C10H5Cl2NO2 (No. 2) by r²SCAN+rVV10 => gap slope with pressure -119 meV/GPa, calculated gap slope with log volume 1.51 eV, calculated least direct gap slope with log volume 1.51 eV, hydrostatic bulk modulus 12.7 GPa
Hf2ON2 (P1) by r2SCAN => gap slope with pressure -5.5 meV/GPa, calculated gap slope with log volume 1.25 eV, calculated least direct gap slope with log volume 0.74 eV, hydrostatic bulk modulus 226 GPa
FO4SV (No. 2) by r²SCAN+U => gap slope with pressure 2.0 meV/GPa, calculated gap slope with log volume -0.11 eV, calculated least direct gap slope with log volume -0.01 eV, log moment slope with log volume 0.00, hydrostatic bulk modulus 54.8 GPa
Cu4O(PO4)2 (Pnma) by r2SCAN => gap slope with pressure -0.4 meV/GPa, calculated gap slope with log volume 0.04 eV, calculated least direct gap slope with log volume 0.38 eV, log moment slope with log volume 0.01, hydrostatic bulk modulus 102 GPa
AgO4PZn (No. 82) by r2SCAN => gap slope with pressure -6.1 meV/GPa, calculated gap slope with log volume 0.50 eV, calculated least direct gap slope with log volume 0.08 eV, hydrostatic bulk modulus 81.5 GPa
SnSiF6 (C2/c) by r2SCAN => gap slope with pressure -30.6 meV/GPa, calculated gap slope with log volume 0.83 eV, calculated least direct gap slope with log volume 0.83 eV, hydrostatic bulk modulus 27.0 GPa
Ag2O4Y (No. 15) by r2SCAN => gap slope with pressure -2.5 meV/GPa, calculated gap slope with log volume 0.37 eV, calculated least direct gap slope with log volume 0.41 eV, log moment slope with log volume 0.35, hydrostatic bulk modulus 149 GPa
AgVF5 (C2/c) by r²SCAN+U => gap slope with pressure 78.8 meV/GPa, calculated gap slope with log volume -1.17 eV, calculated least direct gap slope with log volume -1.32 eV, log moment slope with log volume -0.13, hydrostatic bulk modulus 14.8 GPa